DFT results

* CsTlSnS3 in P-1: r2SCAN+rVV10 centre of gravity of the occupied Sn 5s states with respect to the top of the valence band -8.19 eV, number of electrons in occupied 5p states per Sn atom 2.0, number of electrons in occupied 3p states per S atom 4.7, centre of gravity of the occupied S 3p states with respect to the top of the valence band -1.83 eV
* actinium mercury sulfide Ac$_{2}$HgS$_{4}$ in C2/m: r2SCAN+rVV10 centre of gravity of the occupied S 3p states with respect to the top of the valence band -1.43 eV
* ordered NaSn$_{0.5}$Ge$_{0.5}$P in P3m1: r2SCAN+rVV10 centre of gravity of the occupied Ge 4p states with respect to the top of the valence band -3.44 eV, number of electrons in occupied 3p states per P atom 3.8, centre of gravity of the occupied P 3p states with respect to the top of the valence band -3.02 eV
* Br1 Ce1 I3 in Cmcm: r2SCAN+rVV10 centre of gravity of the occupied Br 4p states with respect to the top of the valence band -1.65 eV
* potassium silver ytterbium chloride K$_{2}$AgYbCl$_{6}$ in R$\bar{3}$m: r2SCAN+rVV10 centre of gravity of the occupied Yb 4f states with respect to the top of the valence band -1.63 eV, number of electrons in occupied 3p states per Cl atom 5.6, centre of gravity of the occupied Cl 3p states with respect to the top of the valence band -2.44 eV
* rubidium plutonium bromide Rb$_{2}$PuBr$_{6}$ in Fm$\bar{3}$m: r2SCAN+U centre of gravity of the occupied Br 4p states with respect to the top of the valence band -1.29 eV
* lithium protactinium palladium arsenide LiPaPd$_{2}$As$_{2}$ in P$\bar{3}$m1: DFT-r2SCAN centre of gravity of the occupied As 4s states with respect to the top of the valence band -11.51 eV, number of electrons in occupied 4p states per As atom 3.6, centre of gravity of the occupied As 4p states with respect to the top of the valence band -3.65 eV
* Pu$_{3}$TeCl$_{7}$ in P3m1: r2SCAN+rVV10 centre of gravity of the occupied Te 5p states with respect to the top of the valence band -1.14 eV, number of electrons in occupied 3p states per Cl atom 5.3, centre of gravity of the occupied Cl 3p states with respect to the top of the valence band -3.69 eV
* BiTeCl in P6$_{3}$mc: r2SCAN+rVV10 centre of gravity of the occupied Te 5p states with respect to the top of the valence band -1.71 eV, number of electrons in occupied 3p states per Cl atom 5.5, centre of gravity of the occupied Cl 3p states with respect to the top of the valence band -2.83 eV
* rubidium tin telluride Rb$_{2}$SnTe$_{5}$ in I4/mcm: r2SCAN+rVV10 centre of gravity of the occupied Te 5s states with respect to the top of the valence band -10.60 eV, number of electrons in occupied 5p states per Te atom 4.4, centre of gravity of the occupied Te 5p states with respect to the top of the valence band -2.04 eV
* thallium mercury bromide TlHgBr$_{3}$ in P2$_{1}$/m: r2SCAN+rVV10 centre of gravity of the occupied Br 4p states with respect to the top of the valence band -1.67 eV
* thallium nickel rhodium chloride TlNiRhCl$_{6}$ in P312: r2SCAN+U+rVV10 centre of gravity of the occupied Rh 4d states with respect to the top of the valence band -2.09 eV, number of electrons in occupied 3p states per Cl atom 5.4, centre of gravity of the occupied Cl 3p states with respect to the top of the valence band -2.79 eV
* BaErAgSe3 in Cmcm: r2SCAN+rVV10 centre of gravity of the occupied Se 4p states with respect to the top of the valence band -2.34 eV
* mercury tin bromide HgSn$_{2}$Br$_{4}$ in Cc: r2SCAN+rVV10 centre of gravity of the occupied Br 4p states with respect to the top of the valence band -2.78 eV
* strontium cadmium indium chloride SrCdIn$_{2}$Cl$_{6}$ in P4mm: r2SCAN+rVV10 centre of gravity of the occupied Cl 3p states with respect to the top of the valence band -1.90 eV
* KGe2SbBr8 in P-1: r2SCAN+rVV10 centre of gravity of the occupied Sb 5s states with respect to the top of the valence band -8.25 eV, number of electrons in occupied 5p states per Sb atom 2.1, number of electrons in occupied 4p states per Br atom 5.4, centre of gravity of the occupied Br 4p states with respect to the top of the valence band -2.42 eV
* thallium silver gallium chloride TlAgGa$_{2}$Cl$_{8}$ in R$\bar{3}$: r2SCAN+rVV10 centre of gravity of the occupied Ga 4s states with respect to the top of the valence band -8.50 eV, number of electrons in occupied 4p states per Ga atom 1.5, number of electrons in occupied 3p states per Cl atom 5.4, centre of gravity of the occupied Cl 3p states with respect to the top of the valence band -2.35 eV
* Fe1 S5 U2 in C2/c: DFT-r2SCAN centre of gravity of the occupied S 3p states with respect to the top of the valence band -3.14 eV
* CeCuInS3 in Cmcm: DFT-r2SCAN centre of gravity of the occupied In 5s states with respect to the top of the valence band -2.89 eV, number of electrons in occupied 5p states per In atom 0.9, number of electrons in occupied 3p states per S atom 4.6, centre of gravity of the occupied S 3p states with respect to the top of the valence band -2.90 eV
* TlFe2SnCl8 in P1: r2SCAN+U+rVV10 centre of gravity of the occupied Sn 5s states with respect to the top of the valence band -4.73 eV, number of electrons in occupied 5p states per Sn atom 1.4, number of electrons in occupied 3p states per Cl atom 5.5, centre of gravity of the occupied Cl 3p states with respect to the top of the valence band -2.72 eV
* KSnSe3 in P-1: r2SCAN+rVV10 centre of gravity of the occupied Se 4p states with respect to the top of the valence band -2.13 eV
* rubidium gold neptunium sulfide RbAuNpS$_{3}$ in Cmcm: r2SCAN+rVV10 centre of gravity of the occupied Np 5f states with respect to the top of the valence band -0.78 eV, number of electrons in occupied 3p states per S atom 4.6, centre of gravity of the occupied S 3p states with respect to the top of the valence band -2.63 eV
* ordered BiSBr$_{0.5}$Cl$_{0.5}$ in Pmm2: r2SCAN+rVV10 centre of gravity of the occupied Br 4p states with respect to the top of the valence band -1.88 eV, number of electrons in occupied 3p states per Cl atom 5.5, centre of gravity of the occupied Cl 3p states with respect to the top of the valence band -2.37 eV
* Hg2 I6 Rb2 Th1 in C2/m: r2SCAN+rVV10 centre of gravity of the occupied Th 5f states with respect to the top of the valence band -1.51 eV, number of electrons in occupied 5p states per I atom 5.4, centre of gravity of the occupied I 5p states with respect to the top of the valence band -1.93 eV